First-principles data

⅔ Br + ⅓ P on Si(111) at +3% strain / LDA / grafting energy E_graft -0.392 eV per site